DFT results

Cs3Tl(TeO3)2 (P3m1) by hybrid DFT (HSE06) -> magnetic moment per formula unit 0.00 μB